{"formula": "CsSnSb", "sg": "#186", "xc": "r²SCAN+rVV10", "energy above hull [meV/atom]": 0.0, "cohesive energy [eV/atom]": 2.80, "density [g/cm³]": 5.08, "formation energy with spin-orbit coupling [eV/atom]": -0.453}